Crystal; Space group; Method; Result
4H-SnS₂; -; DFT (LDA); volume of the unit cell (Z = 2) 129.2 Å³
HfGeO₄; I4₁/amd, no. 141; hybrid DFT (HSE06); "volume of the unit cell 278.6 Å³; number of formula units Z 4"
Na7Pr16CuGeRu7O48; P-1; DFT (r2SCAN); "volume of the conventional unit cell 1033 Å³; number of atoms in the cell 80"
Ti₂ZrNi₄Sb₄; I4̄2m, no. 121; DFT (r2SCAN); "unit cell volume 416.1 Å³; number of atoms in the cell 22"
Hf₂N₂Po; Immm, no. 71; DFT (r2SCAN); "conventional cell volume 197.8 Å³; number of atoms in the cell 10"
SnSi₁₁; P3m1, no. 156; GFN1-xTB (tight binding); volume of the unit cell (12 atoms) 272.4 Å³
La₂CoN₂; I4/mmm, no. 139; DFT (r2SCAN); volume of the unit cell (Z = 2) 172.3 Å³
Ti₃Pb; Cmcm, no. 63; EAM (force field); unit-cell volume (16 atoms) 354.3 Å³
HfWNbC3; P3m1; PET-OMat-S (machine-learned potential); "conventional cell volume 68.55 Å³; number of atoms in the cell 6"
InB3P3Sb; R3m; DFT (r2SCAN); "cell volume (hexagonal axes, 24 atoms) 393.6 Å³; volume per atom 16.40 Å³"
Rb2Na; P-3m1; MACE-MPA-0 (machine-learned potential); cell volume (Z = 2) 425.4 Å³
HfSbNS; P1̄, no. 2; DFT (PBE); "volume of the unit cell (16 atoms) 380.8 Å³; volume per atom 23.80 Å³"
Sr₃IrC₃P₂N; Pm, no. 6; CAM-B3LYP; "volume of the conventional unit cell 446.2 Å³; number of formula units Z 2"
Sc2Pd7Au3; Fmmm; DFT (r2SCAN); conventional cell volume (Z = 4) 774.7 Å³
PtAg₅; Cmmm, no. 65; HSEsol; cell volume V (Z = 2) 196.7 Å³
TlFeSi₃O₈; P1̄, no. 2; PBE+U; "volume of the unit cell (26 atoms) 406.9 Å³; volume per atom 15.65 Å³"
BaIn₂; Imma, no. 74; WC; "unit-cell volume 378.2 Å³; number of atoms in the cell 12"
Ru₂PdPtO₈; Immm, no. 71; SevenNet-0 (machine-learned potential); "volume of the unit cell 265.3 Å³; number of formula units Z 2; volume per atom 11.05 Å³"
Mn2O3; Pbca; r²SCAN+rVV10; "volume of the unit cell (80 atoms) 824.8 Å³; volume per atom 10.31 Å³"
Ba3SeTe2; Immm; optPBE-vdW; "unit cell volume 501.1 Å³; number of atoms in the cell 12"
Y2PdTe3; Pnma; r²SCAN+rVV10; "volume of the conventional unit cell 636.5 Å³; number of formula units Z 4"
Y₄As₂O₃; P6̄m2, no. 187; MACE-MPA-0+D3(BJ) (machine-learned potential); "unit cell volume (Z = 1) 171.1 Å³; volume per atom 19.01 Å³"
Cs₃FBr₂; P3̄m1, no. 164; hybrid DFT (HSE06); "volume of the unit cell 246.7 Å³; number of atoms in the cell 6"
vigezzite (CaNb₂O₆); -; DFT (r2SCAN); "volume of the conventional unit cell (36 atoms) 446.8 Å³; volume per atom 12.41 Å³"